First-principles data

La2LiTe4 in P21/m
functional: r2SCAN+rVV10
field gradient Vzz (Li): 0.06 ×10²¹ V/m²
field gradient's asymmetry (Li): 0.44
quadrupole coupling size (Li): 0.059 MHz
highest NQR line (Li): 0.030 MHz

InSr2BaN in P4/mmm
functional: r2SCAN+rVV10
field gradient Vzz (Ba): -28.6 ×10²¹ V/m²
field gradient's asymmetry (Ba): 0.04
quadrupole coupling size (Ba): 163 MHz
highest NQR line (Ba): 81.7 MHz
field gradient Vzz (Sr): -21.3 ×10²¹ V/m²
field gradient's asymmetry (Sr): 0.15